[r2SCAN+rVV10] Na2MnSnS4 (space group P2/m): maximum local magnetic moment = 4.36 μ_B, μ_0M = 0.00 T, energy advantage of parallel spin alignment over the best alternative arrangement = -6 meV per magnetic atom
[r2SCAN] FeNi3As8 (space group P2/m, #10): maximum local magnetic moment = 1.22 μ_B, μ_0M = 0.00 T, Fermi-level spin polarization magnitude = 0.00 %, energy advantage of parallel spin alignment over the best alternative arrangement = -30 meV per magnetic atom
[r2SCAN] TmFePt4 (space group F-43m, #216) (remark: 4f moments left out): maximum local magnetic moment = 3.47 μ_B, μ_0M = 0.00 T, Fermi-level spin polarization magnitude = 0.00 %
[r2SCAN] Cr2CoGa (space group P2_1/m, #11): maximum local magnetic moment = 2.58 μ_B, μ_0M = 0.00 T, Fermi-level spin polarization magnitude = 0.00 % [observed: Cr2CoGa (phase not stated): saturation magnetisation 0.0528 T (possibly incomplete atomic order)]
[r2SCAN] MnN (space group P6_3/mmc, #194): maximum local magnetic moment = 3.66 μ_B, μ_0M = 0.00 T, Fermi-level spin polarization magnitude = 0.00 %, energy advantage of parallel spin alignment over the best alternative arrangement = -161 meV per magnetic atom [observed: MnN (θ, tetragonally distorted rocksalt, I4/mmm): ordered moment 3.3 μB (for Mn, 298 K, neutron powder diffraction)]
[r2SCAN+U] Ni2O3 (space group R-3, #148): maximum local magnetic moment = 1.55 μ_B, μ_0M = 0.51 T, energy advantage of parallel spin alignment over the best alternative arrangement = 4 meV per magnetic atom
[r2SCAN] NaY11Zr3TcO24 (space group P1) (remark: the magnetic order is undecided): maximum local magnetic moment = 3.01 μ_B, μ_0M = 0.10 T, energy advantage of parallel spin alignment over the best alternative arrangement = 0.0 meV per magnetic atom
[r2SCAN] MnCoNi2Ge2 (space group P3m1, #156): maximum local magnetic moment = 3.59 μ_B, μ_0M = 0.00 T, Fermi-level spin polarization magnitude = 0.00 %, energy advantage of parallel spin alignment over the best alternative arrangement = -22 meV per magnetic atom
[r2SCAN] HfMnCo4 (space group F-43m, #216): maximum local magnetic moment = 3.77 μ_B, μ_0M = 1.44 T, Fermi-level spin polarization magnitude = 62 %, energy advantage of parallel spin alignment over the best alternative arrangement = 96 meV per magnetic atom
[r2SCAN+U+rVV10] Bi2FeO5 (space group P21): maximum local magnetic moment = 3.94 μ_B, μ_0M = 0.00 T, energy advantage of parallel spin alignment over the best alternative arrangement = -167 meV per magnetic atom
[r2SCAN] ScCo2Pt (space group P4mm, #99) (remark: the magnetic order is undecided): maximum local magnetic moment = 1.96 μ_B, μ_0M = 0.73 T, Fermi-level spin polarization magnitude = 35 %, energy advantage of parallel spin alignment over the best alternative arrangement = 0.0 meV per magnetic atom
[r2SCAN] Mn3CoGe4 (space group R3, #146): maximum local magnetic moment = 2.88 μ_B, μ_0M = 0.90 T, Fermi-level spin polarization magnitude = 8 %, energy advantage of parallel spin alignment over the best alternative arrangement = 18 meV per magnetic atom